PET-OMat-S (machine-learned potential) run on orthorhombic TiSi (Cmmm) finished: unit-cell volume (Z = 2) = 58.50 Å³, volume per atom = 14.62 Å³
DFT-PBEsol run on tetragonal TaMnNi6 (P4/mmm) finished: unit-cell volume = 91.15 Å³, number of formula units Z = 1
WC run on rhombohedral CsRbHCl (R3m) finished: unit-cell volume (hexagonal axes) = 399.7 Å³, number of formula units Z = 3
DFT-PBEsol run on monoclinic Mo2AsP2 (Cm) finished: unit-cell volume = 319.1 Å³, number of atoms in the cell = 20, volume per atom = 15.96 Å³
DFT-PBE run on HfZrGe2O8 (Pm) finished: unit-cell volume (12 atoms) = 143.1 Å³
DFT (r2SCAN) run on Sr3Ag2Zn2Sb4 (P-3m1) finished: unit-cell volume = 310.7 Å³, number of formula units Z = 1
r2SCAN+rVV10 run on tetragonal TiTa2NbS2 (P4mm) finished: unit-cell volume (Z = 1) = 101.0 Å³
DFT-PBEsol run on orthorhombic NbAuAg (Cmme) finished: unit-cell volume = 203.7 Å³, number of formula units Z = 4
hybrid DFT (HSE06) run on monoclinic HgMgZn2Te4 (Pm) finished: unit-cell volume (8 atoms) = 253.0 Å³, volume per atom = 31.62 Å³
DFT-PBEsol run on monoclinic YScO3 (P2/m) finished: unit-cell volume = 121.6 Å³, number of formula units Z = 2
DFT-PBEsol run on trigonal Hf2Zr4CS5 (P3m1) finished: unit-cell volume (Z = 1) = 196.6 Å³
GAM run on cubic Cu3PS4 (P-43m) finished: unit-cell volume (8 atoms) = 147.1 Å³
vdW-DF2 run on orthorhombic LuSi (Cmcm) finished: unit-cell volume = 168.8 Å³, number of formula units Z = 4
DFT-PBEsol run on monoclinic GeSiO4 (P21) finished: unit-cell volume = 177.1 Å³, number of formula units Z = 2, volume per atom = 14.76 Å³
PET-OMat-S (machine-learned potential) run on hexagonal FeCrGe (P63/mmc) finished: unit-cell volume = 78.53 Å³, number of formula units Z = 2, volume per atom = 13.09 Å³
r2SCANh run on tetragonal LiZn2AlS4 (I-4) finished: unit-cell volume = 312.2 Å³, number of atoms in the cell = 16
DFT (r2SCAN) run on CaNb2O5 (Pmmn) finished: unit-cell volume (Z = 2) = 219.6 Å³
r2SCAN+rVV10 run on monoclinic TlBiHg2Br4 (Cm) finished: unit-cell volume = 529.6 Å³, number of atoms in the cell = 16, volume per atom = 33.10 Å³
DFT (r2SCAN) run on Sc3Mo4 (I4/mmm) finished: unit-cell volume (14 atoms) = 262.6 Å³
DFT (r2SCAN) run on hexagonal LuCo3CuC (P6/mmm) finished: unit-cell volume (Z = 2) = 140.1 Å³
r2SCAN+D3(BJ)-ATM run on CsLiPdF6 (P312) finished: unit-cell volume (Z = 1) = 154.9 Å³
MACE-MPA-0 (machine-learned potential) run on orthorhombic ScCoSi (Pnma) finished: unit-cell volume (Z = 4) = 174.6 Å³
DFT-PBEsol run on TiTaW2Co12 (Amm2) finished: unit-cell volume (Z = 2) = 358.3 Å³
MACE-MPA-0+D3(BJ) (machine-learned potential) run on cubic Kr (Im-3m) finished: unit-cell volume = 92.95 Å³, number of atoms in the cell = 2
DFT (r2SCAN) run on tetragonal Ta4CoAs (I422) finished: unit-cell volume = 191.4 Å³, number of atoms in the cell = 12
DFT (r2SCAN) run on OsAsSe (P21/c) finished: unit-cell volume = 214.0 Å³, number of formula units Z = 4
DFT-PBEsol run on monoclinic BiTe2 (C2/m) finished: unit-cell volume = 386.6 Å³, number of atoms in the cell = 12, volume per atom = 32.21 Å³
DFT-PBEsol run on LiAs (P63/mmc) finished: unit-cell volume = 64.24 Å³, number of atoms in the cell = 4
PET-OMat-S (machine-learned potential) run on monoclinic FePt3Ni2 (P2/m) finished: unit-cell volume (Z = 2) = 158.7 Å³
DFT-PBEsol run on orthorhombic RuCo (Cmmm) finished: unit-cell volume = 49.40 Å³, number of formula units Z = 2
DFT-PBEsol run on tetragonal CaPd2GeSi (P4/nmm) finished: unit-cell volume (10 atoms) = 177.9 Å³, volume per atom = 17.79 Å³
DFT (r2SCAN) run on triclinic Cs2HgB9Se9 (P-1) finished: unit-cell volume (42 atoms) = 1089 Å³